First-principles data

Formula  Symmetry  Theory  N(EF) [per eV per atom]
Mg4Rh3Ag  R-3m  r²SCAN  0.37